SrGaGe in P63/mmc by DFT-r2SCAN => constant-volume heat capacity at 50 K 30.3 J/(mol K), constant-volume heat capacity at 100 K 55.2 J/(mol K), constant-volume heat capacity at 200 K 68.7 J/(mol K), constant-volume heat capacity at 298 K 72.0 J/(mol K), constant-volume heat capacity at 600 K 74.1 J/(mol K), constant-volume heat capacity at 1000 K 74.7 J/(mol K)
orthorhombic AlRu2Y2 in Immm by DFT-r2SCAN => constant-volume heat capacity at 50 K 44.5 J/(mol K), constant-volume heat capacity at 100 K 86.0 J/(mol K), constant-volume heat capacity at 200 K 111.5 J/(mol K), constant-volume heat capacity at 298 K 118.5 J/(mol K), constant-volume heat capacity at 600 K 123.0 J/(mol K), constant-volume heat capacity at 1000 K 124.0 J/(mol K)
tetragonal AsNaZn in P4/nmm by DFT-r2SCAN => constant-volume heat capacity at 50 K 25.8 J/(mol K), constant-volume heat capacity at 100 K 53.4 J/(mol K), constant-volume heat capacity at 200 K 68.4 J/(mol K), constant-volume heat capacity at 298 K 71.7 J/(mol K), constant-volume heat capacity at 600 K 74.1 J/(mol K), constant-volume heat capacity at 1000 K 74.7 J/(mol K)
monoclinic yttrium metaphosphate (YP3O9) in Cc by DFT-r2SCAN => constant-volume heat capacity at 50 K 39 J/(mol K), constant-volume heat capacity at 100 K 88 J/(mol K), constant-volume heat capacity at 200 K 159 J/(mol K), constant-volume heat capacity at 298 K 204 J/(mol K), constant-volume heat capacity at 600 K 274 J/(mol K), constant-volume heat capacity at 1000 K 303 J/(mol K)
monoclinic Ga2SSeTe in Cc by r2SCAN+rVV10 => constant-volume heat capacity at 50 K 43.5 J/(mol K), constant-volume heat capacity at 100 K 80.0 J/(mol K), constant-volume heat capacity at 200 K 107.5 J/(mol K), constant-volume heat capacity at 298 K 116.0 J/(mol K), constant-volume heat capacity at 600 K 122.5 J/(mol K), constant-volume heat capacity at 1000 K 124.0 J/(mol K)
triclinic Tl2Ni(H2P2O7)2·2H2O in P-1 by r2SCAN+U+rVV10 => constant-volume heat capacity at 50 K 108 J/(mol K), constant-volume heat capacity at 100 K 202 J/(mol K), constant-volume heat capacity at 200 K 332 J/(mol K), constant-volume heat capacity at 298 K 425 J/(mol K), constant-volume heat capacity at 600 K 586 J/(mol K), constant-volume heat capacity at 1000 K 673 J/(mol K)
BaRh(BO3)2 in R-3 by DFT-r2SCAN => constant-volume heat capacity at 50 K 31 J/(mol K), constant-volume heat capacity at 100 K 71 J/(mol K), constant-volume heat capacity at 200 K 126 J/(mol K), constant-volume heat capacity at 298 K 162 J/(mol K), constant-volume heat capacity at 600 K 214 J/(mol K), constant-volume heat capacity at 1000 K 234 J/(mol K)
orthorhombic Sn2Zr in Fddd by DFT-r2SCAN => constant-volume heat capacity at 50 K 28.8 J/(mol K), constant-volume heat capacity at 100 K 55.8 J/(mol K), constant-volume heat capacity at 200 K 69.3 J/(mol K), constant-volume heat capacity at 298 K 72.3 J/(mol K), constant-volume heat capacity at 600 K 74.1 J/(mol K), constant-volume heat capacity at 1000 K 74.7 J/(mol K)